DFT results

With r²SCAN+U, we obtain for Mg3MoO6 (space group R-3) a net magnetic moment of 0.00 μB per formula unit. With r²SCAN+rVV10, we obtain for RbSn2F5 (space group Cm) a net magnetic moment of 0.00 μB per formula unit. With GGA-PBE, we obtain for NiRhAl4 (space group R-3m) a net magnetic moment of 0.00 μB per formula unit. Calculations on CuCrS2 (space group R3m) with r²SCAN yield a net magnetic moment of 0.00 μB per formula unit. Calculations on CaSn7Nb8O28 (space group C2) with r²SCANh yield a net magnetic moment of 0.00 μB per formula unit. Calculations on CuZnAuSiTeSe2S (space group P21) with r²SCAN yield a net magnetic moment of 0.00 μB per formula unit. With r²SCAN, we obtain for α-ZnSO4 a net magnetic moment of 0.00 μB per formula unit. Calculations on TiMn2Pd2 (space group Immm) with r²SCAN yield a net magnetic moment of 0.00 μB per formula unit. With GGA-PBEsol, we obtain for V2MnSi6 (space group C222) a net magnetic moment of 0.66 μB per formula unit. With r²SCAN+U+rVV10, we obtain for Cs4CrCl6 (space group P4/mnc) a net magnetic moment of 4.00 μB per formula unit. With r²SCAN, we obtain for LiThSb (space group P4/nmm) a net magnetic moment of 0.00 μB per formula unit. Calculations on Ba4PdN2Br (space group R-3m) with r²SCAN+rVV10 yield a net magnetic moment of 0.00 μB per formula unit. With r²SCAN+rVV10, we obtain for SnSiC2 (space group Pna21) a net magnetic moment of 0.00 μB per formula unit. With GGA-PBEsol, we obtain for ErS (space group Fm-3m) (remark: not the ground state) a net magnetic moment of 2.24 μB per formula unit. Calculations on cubic perovskite BaThO3 with r²SCAN yield a net magnetic moment of 0.00 μB per formula unit. With r²SCAN, we obtain for Mo6Fe3PtN2 (space group P21) a net magnetic moment of 7.84 μB per formula unit.